Calculated properties

HoPtBi (F-43m), holes
functional: r2SCAN with spin–orbit coupling
remark: The undoped crystal's own electrons and holes change the coefficient by 10 μV/K or more up to 10¹⁹ per cm³ at 300 K, up to 10²⁰ at 600 K and up to 10²⁰ at 900 K, and the second set's often at heavier doping and lower temperature too. Those values, of which some even have their sign reversed, hang on the overlap, and on giving electrons and holes the same relaxation time. In the DFT code and without spin-orbit coupling, HSE06 gives these bands no gap
largest ratio of power factor to scattering time at 300 K: 1.8 ×10¹⁰ W/(m K² s)
largest ratio of power factor to scattering time at 600 K: 6.4 ×10¹⁰ W/(m K² s)
largest ratio of power factor to scattering time at 900 K: 15 ×10¹⁰ W/(m K² s)

Ag2CdGeSe3Te (Cm, monoclinic), holes
functional: r2SCAN with spin–orbit coupling
remark: The undoped crystal's own electrons and holes change the coefficient by 10 μV/K or more up to 10¹⁸ per cm³ at 300 K, up to 10¹⁹ at 600 K and up to 10²⁰ at 900 K, and the second set's often at heavier doping and lower temperature too. Those values, of which some even have their sign reversed, hang on the gap, and on giving electrons and holes the same relaxation time. r2SCAN usually makes a gap too narrow. HSE06 gives these bands a gap of 0.65 eV
peak relaxation-time-normalized power factor at 300 K with S at least 100 μV K⁻¹ in absolute value: 12 ×10¹⁰ W/(m K² s)

GeHf2O8Zr (I-42m, tetragonal), negative charge carriers (e⁻)
functional: HSE06 with spin–orbit coupling
largest ratio of power factor to scattering time at 300 K: 14 ×10¹⁰ W/(m K² s)
largest ratio of power factor to scattering time at 600 K: 17 ×10¹⁰ W/(m K² s)
largest ratio of power factor to scattering time at 900 K: 17 ×10¹⁰ W/(m K² s)

AgCNO (P21/m, monoclinic), negative charge carriers (e⁻)
functional: r2SCAN with spin–orbit coupling
peak relaxation-time-normalized power factor at 300 K with S at least 100 μV K⁻¹ in absolute value: 8.7 ×10¹⁰ W/(m K² s)

HfZr3S8 (hafnium zirconium sulfide) (R-3m, rhombohedral), holes
functional: r2SCAN with spin–orbit coupling
remark: The undoped crystal's own electrons and holes change the coefficient by 10 μV/K or more up to 10¹⁸ per cm³ at 900 K, and the second set's often at heavier doping and lower temperature too. Those values hang on the gap, and on giving electrons and holes the same relaxation time. r2SCAN usually makes a gap too narrow. HSE06 gives these bands a gap of 1.60 eV
largest ratio of power factor to scattering time at 300 K: 14 ×10¹⁰ W/(m K² s)
largest ratio of power factor to scattering time at 600 K: 35 ×10¹⁰ W/(m K² s)
largest ratio of power factor to scattering time at 900 K: 61 ×10¹⁰ W/(m K² s)

half-Heusler PtSbSc, negative charge carriers (e⁻)
functional: HSE06 with spin–orbit coupling
largest ratio of power factor to scattering time at 300 K: 20 ×10¹⁰ W/(m K² s)
largest ratio of power factor to scattering time at 600 K: 55 ×10¹⁰ W/(m K² s)
largest ratio of power factor to scattering time at 900 K: 94 ×10¹⁰ W/(m K² s)

hexagonal BaS3Ti (P63/mmc, hexagonal), negative charge carriers (e⁻)
functional: r2SCAN with spin–orbit coupling
remark: The undoped crystal's own electrons and holes change the coefficient by 10 μV/K or more up to 10²⁰ per cm³ at 300 K, up to 10²⁰ at 600 K and up to 10²⁰ at 900 K, and the second set's often at heavier doping and lower temperature too. Those values hang on the overlap, and on giving electrons and holes the same relaxation time. r2SCAN can close a real gap. HSE06 gives these bands a gap of 0.17 eV
largest ratio of power factor to scattering time at 300 K: 8.4 ×10¹⁰ W/(m K² s)
largest ratio of power factor to scattering time at 600 K: 20 ×10¹⁰ W/(m K² s)
largest ratio of power factor to scattering time at 900 K: 23 ×10¹⁰ W/(m K² s)

rutile O2Pt, negative charge carriers (e⁻)
functional: r2SCAN with spin–orbit coupling
remark: The undoped crystal's own electrons and holes change the coefficient by 10 μV/K or more up to 10²¹ per cm³ at 300 K, up to 10²¹ at 600 K and up to 10²¹ at 900 K, and the second set's often at heavier doping and lower temperature too. Those values hang on the overlap, and on giving electrons and holes the same relaxation time. r2SCAN can close a real gap. HSE06 gives these bands a gap of 0.74 eV
largest ratio of power factor to scattering time at 300 K: 5.5 ×10¹⁰ W/(m K² s)
largest ratio of power factor to scattering time at 600 K: 28 ×10¹⁰ W/(m K² s)
largest ratio of power factor to scattering time at 900 K: 46 ×10¹⁰ W/(m K² s)

CaAg2MgF6 (calcium silver magnesium fluoride) (P21/c, monoclinic), holes
functional: r2SCAN with spin–orbit coupling
remark: The holes are so heavy that they may hop rather than move in bands, which the calculation assumes
largest ratio of power factor to scattering time at 300 K: 3.6 ×10¹⁰ W/(m K² s)
largest ratio of power factor to scattering time at 600 K: 3.1 ×10¹⁰ W/(m K² s)
largest ratio of power factor to scattering time at 900 K: 3.0 ×10¹⁰ W/(m K² s)

double perovskite Ca3O6W, negative charge carriers (e⁻)
functional: r2SCAN with spin–orbit coupling
peak relaxation-time-normalized power factor at 300 K with S at least 100 μV K⁻¹ in absolute value: 9.3 ×10¹⁰ W/(m K² s)

InS3Sb (Pnma, orthorhombic), negative charge carriers (e⁻)
functional: r2SCAN with spin–orbit coupling
largest ratio of power factor to scattering time at 300 K: 5.5 ×10¹⁰ W/(m K² s)
largest ratio of power factor to scattering time at 600 K: 14 ×10¹⁰ W/(m K² s)
largest ratio of power factor to scattering time at 900 K: 24 ×10¹⁰ W/(m K² s)

elpasolite-type F6H8InN2Na, negative charge carriers (e⁻)
functional: r2SCAN with spin–orbit coupling
largest ratio of power factor to scattering time at 300 K: 3.1 ×10¹⁰ W/(m K² s)
largest ratio of power factor to scattering time at 600 K: 8.6 ×10¹⁰ W/(m K² s)
largest ratio of power factor to scattering time at 900 K: 15 ×10¹⁰ W/(m K² s)

CsI (Fm-3m), holes
functional: HSE06 with spin–orbit coupling
largest ratio of power factor to scattering time at 300 K: 22 ×10¹⁰ W/(m K² s)
largest ratio of power factor to scattering time at 600 K: 38 ×10¹⁰ W/(m K² s)
largest ratio of power factor to scattering time at 900 K: 41 ×10¹⁰ W/(m K² s)

AgCdCuGeSe4 (I-4, tetragonal), holes
functional: r2SCAN with spin–orbit coupling
remark: The undoped crystal's own electrons and holes change the coefficient by 10 μV/K or more up to 10¹⁸ per cm³ at 300 K, up to 10¹⁹ at 600 K and up to 10²⁰ at 900 K, and the second set's often at heavier doping and lower temperature too. Those values, of which some even have their sign reversed, hang on the gap, and on giving electrons and holes the same relaxation time. r2SCAN usually makes a gap too narrow. HSE06 gives these bands a gap of 0.76 eV
largest ratio of power factor to scattering time at 300 K: 13 ×10¹⁰ W/(m K² s)
largest ratio of power factor to scattering time at 600 K: 40 ×10¹⁰ W/(m K² s)
largest ratio of power factor to scattering time at 900 K: 64 ×10¹⁰ W/(m K² s)

CdGaSbSe (R3m), electrons
functional: HSE06 with spin–orbit coupling
peak relaxation-time-normalized power factor at 600 K with S at least 100 μV K⁻¹ in absolute value: 2.8 ×10¹⁰ W/(m K² s)

KMnO4 (potassium manganese oxide) (Pnma, orthorhombic), negative charge carriers (e⁻)
functional: HSE06 with spin–orbit coupling
remark: The electrons are so heavy that they may hop rather than move in bands, which the calculation assumes
largest ratio of power factor to scattering time at 300 K: 14 ×10¹⁰ W/(m K² s)
largest ratio of power factor to scattering time at 600 K: 16 ×10¹⁰ W/(m K² s)
largest ratio of power factor to scattering time at 900 K: 14 ×10¹⁰ W/(m K² s)

GeSnTe2 (R3m, rhombohedral), negative charge carriers (e⁻)
functional: r2SCAN with spin–orbit coupling
remark: The undoped crystal's own electrons and holes change the coefficient by 10 μV/K or more up to 10²⁰ per cm³ at 300 K, up to 10²⁰ at 600 K and up to 10²⁰ at 900 K, and the second set's often at heavier doping and lower temperature too. Those values hang on the overlap, and on giving electrons and holes the same relaxation time. r2SCAN can close a real gap. HSE06 gives these bands a gap of 0.05 eV
peak relaxation-time-normalized power factor at 300 K with S at least 100 μV K⁻¹ in absolute value: 23 ×10¹⁰ W/(m K² s)

GeO4Sr2 (P21/c, monoclinic), negative charge carriers (e⁻)
functional: HSE06 with spin–orbit coupling
largest ratio of power factor to scattering time at 600 K: 7.2 ×10¹⁰ W/(m K² s)
largest ratio of power factor to scattering time at 900 K: 13 ×10¹⁰ W/(m K² s)

SrUO4 (R-3m), electrons
functional: HSE06 with spin–orbit coupling
remark: The electrons are so heavy that they may hop rather than move in bands, which the calculation assumes
largest ratio of power factor to scattering time at 300 K: 19 ×10¹⁰ W/(m K² s)
largest ratio of power factor to scattering time at 600 K: 19 ×10¹⁰ W/(m K² s)
largest ratio of power factor to scattering time at 900 K: 16 ×10¹⁰ W/(m K² s)

GaAl2N3 (gallium aluminum nitride) (Cm, monoclinic), negative charge carriers (e⁻)
functional: HSE06 with spin–orbit coupling
largest ratio of power factor to scattering time at 300 K: 2.2 ×10¹⁰ W/(m K² s)
largest ratio of power factor to scattering time at 600 K: 6.0 ×10¹⁰ W/(m K² s)
largest ratio of power factor to scattering time at 900 K: 11 ×10¹⁰ W/(m K² s)

MoSSe (P-3m1, trigonal), holes
functional: HSE06 with spin–orbit coupling
largest ratio of power factor to scattering time at 300 K: 4.0 ×10¹⁰ W/(m K² s)
largest ratio of power factor to scattering time at 600 K: 9.0 ×10¹⁰ W/(m K² s)
largest ratio of power factor to scattering time at 900 K: 14 ×10¹⁰ W/(m K² s)

beta-CdO4U, holes
functional: HSE06 with spin–orbit coupling
largest ratio of power factor to scattering time at 300 K: 19 ×10¹⁰ W/(m K² s)
largest ratio of power factor to scattering time at 600 K: 27 ×10¹⁰ W/(m K² s)
largest ratio of power factor to scattering time at 900 K: 28 ×10¹⁰ W/(m K² s)

Ge2Na6S7 (C2/c, monoclinic), negative charge carriers (e⁻)
functional: HSE06 with spin–orbit coupling
largest ratio of power factor to scattering time at 300 K: 2.4 ×10¹⁰ W/(m K² s)
largest ratio of power factor to scattering time at 600 K: 5.4 ×10¹⁰ W/(m K² s)

OSeTe (P21/m, monoclinic), negative charge carriers (e⁻)
functional: r2SCAN with spin–orbit coupling
peak relaxation-time-normalized power factor at 300 K with S at least 100 μV K⁻¹ in absolute value: 11 ×10¹⁰ W/(m K² s)
peak relaxation-time-normalized power factor at 600 K with S at least 100 μV K⁻¹ in absolute value: 38 ×10¹⁰ W/(m K² s)